DFT results

Within DFT (r2SCAN), Rb2TiO3 (rubidium metatitanate) in Cmce is found to have an electron DOS effective mass of 4.2 m_0, a CB effective density of states at 300 K of 2.1e+20 cm^-3, a gap to the next-higher conduction band of 0.00 eV, a valence-band hole effective mass of 38 m_0, a m_h* (DOS) of 25 m_0 and a valence-band effective DOS at 300 K of 3.1e+21 cm^-3.

Within r²SCAN+rVV10, C16H14N2O2S in P-1 is found to have an electron DOS effective mass of 8.3 m_0, a CB effective density of states at 300 K of 6e+20 cm^-3, a gap to the next-higher conduction band of 0.26 eV, a valence-band hole effective mass of 13 m_0, a m_h* (DOS) of 9.3 m_0 and a valence-band effective DOS at 300 K of 7.1e+20 cm^-3.

Within DFT (r2SCAN), CuScSeS in C2/m is found to have an electron DOS effective mass of 3.2 m_0, a CB effective density of states at 300 K of 1.4e+20 cm^-3, a gap to the next-higher conduction band of 0.21 eV, a valence-band hole effective mass of 0.46 m_0, a m_h* (DOS) of 0.55 m_0 and a valence-band effective DOS at 300 K of 1e+19 cm^-3.

SrCd3Cl8 in R-3m was studied in r²SCAN+rVV10, where its electron DOS effective mass equals 0.41 m_0, its CB effective density of states at 300 K equals 6.5e+18 cm^-3, its gap to the next-higher conduction band equals 0.90 eV, its valence-band hole effective mass equals 2.6 m_0, its m_h* (DOS) equals 8.9 m_0 and its valence-band effective DOS at 300 K equals 6.7e+20 cm^-3.

Hg2P2O7·2H2O in P-1 was studied in DFT (r2SCAN), where its electron DOS effective mass equals 0.51 m_0, its CB effective density of states at 300 K equals 9.2e+18 cm^-3, its gap to the next-higher conduction band equals 1.43 eV, its valence-band hole effective mass equals 8.0 m_0, its m_h* (DOS) equals 11 m_0 and its valence-band effective DOS at 300 K equals 9.1e+20 cm^-3.

Within r²SCAN+rVV10, NdDy2In3Se6 in C2/m is found to have an electron DOS effective mass of 2.4 m_0, a CB effective density of states at 300 K of 9.4e+19 cm^-3, a gap to the next-higher conduction band of 0.21 eV, a valence-band hole effective mass of 0.23 m_0, a m_h* (DOS) of 0.25 m_0 and a valence-band effective DOS at 300 K of 3.1e+18 cm^-3.

Ca2PbCoCl8 in P2/m was studied in r²SCAN+U+rVV10, where its electron DOS effective mass equals 20 m_0, its CB effective density of states at 300 K equals 2.3e+21 cm^-3, its separation between the lowest conduction band and the next one of the same spin equals 0.53 eV, its valence-band hole effective mass equals 1.4 m_0, its m_h* (DOS) equals 1.8 m_0 and its valence-band effective DOS at 300 K equals 6.3e+19 cm^-3.

Ba3PbHf2O9 in P-3m1 was studied in DFT (r2SCAN), where its electron DOS effective mass equals 2.1 m_0, its CB effective density of states at 300 K equals 7.6e+19 cm^-3, its gap to the next-higher conduction band equals 1.58 eV, its valence-band hole effective mass equals 2.1 m_0, its m_h* (DOS) equals 6.9 m_0 and its valence-band effective DOS at 300 K equals 4.6e+20 cm^-3.

Within r²SCAN+rVV10, Rb2TcI5Br in I4mm is found to have an electron DOS effective mass of 2.2 m_0, a CB effective density of states at 300 K of 8.1e+19 cm^-3, a separation between the lowest conduction band and the next one of the same spin of 0.09 eV, a valence-band hole effective mass of 0.97 m_0, a m_h* (DOS) of 2.2 m_0 and a valence-band effective DOS at 300 K of 8.4e+19 cm^-3.

Cs2CaEuSb2 in P-4m2 was studied in r²SCAN+rVV10, where its electron DOS effective mass equals 0.56 m_0, its CB effective density of states at 300 K equals 1e+19 cm^-3, its separation between the lowest conduction band and the next one of the same spin equals 0.02 eV and its splitting between the top valence band and the next same-spin band equals 0.00 eV.

Ca2TiVO6 in P21/c was studied in r²SCAN+U, where its electron DOS effective mass equals 1.2 m_0, its CB effective density of states at 300 K equals 3.2e+19 cm^-3, its separation between the lowest conduction band and the next one of the same spin equals 0.00 eV, its absolute energy difference between the majority- and minority-spin conduction band edges equals 0.57 eV, its valence-band hole effective mass equals 5.0 m_0 and its m_h* (DOS) equals 6.2 m_0.

GeSi15 in P1 was studied in DFT (r2SCAN), where its electron DOS effective mass equals 1.2 m_0, its CB effective density of states at 300 K equals 3.2e+19 cm^-3, its gap to the next-higher conduction band equals 0.07 eV, its valence-band hole effective mass equals 0.32 m_0, its m_h* (DOS) equals 1.1 m_0 and its valence-band effective DOS at 300 K equals 3e+19 cm^-3.

InAlSe2 in Cm was studied in r²SCAN+rVV10, where its electron DOS effective mass equals 2.1 m_0, its CB effective density of states at 300 K equals 7.7e+19 cm^-3, its gap to the next-higher conduction band equals 0.49 eV, its valence-band hole effective mass equals 0.59 m_0, its m_h* (DOS) equals 0.66 m_0 and its valence-band effective DOS at 300 K equals 1.3e+19 cm^-3.

Within DFT (r2SCAN), K3Y(BO3)2 in P-3m1 is found to have an electron DOS effective mass of 0.60 m_0, a CB effective density of states at 300 K of 1.2e+19 cm^-3, a gap to the next-higher conduction band of 2.03 eV, a valence-band hole effective mass of 2.0 m_0, a m_h* (DOS) of 3.6 m_0 and a valence-band effective DOS at 300 K of 1.7e+20 cm^-3.

Within DFT (r2SCAN), La2YSbO7 in Imma is found to have an electron DOS effective mass of 0.55 m_0, a CB effective density of states at 300 K of 1e+19 cm^-3, a gap to the next-higher conduction band of 1.33 eV, a valence-band hole effective mass of 1.5 m_0, a m_h* (DOS) of 1.7 m_0 and a valence-band effective DOS at 300 K of 5.5e+19 cm^-3.

Within r²SCAN+rVV10, CsCaNdBr6 in P-31c is found to have an electron DOS effective mass of 13 m_0, a CB effective density of states at 300 K of 1.2e+21 cm^-3, a gap to the next-higher conduction band of 0.00 eV, a valence-band hole effective mass of 4.6 m_0, a m_h* (DOS) of 11 m_0 and a valence-band effective DOS at 300 K of 9.1e+20 cm^-3.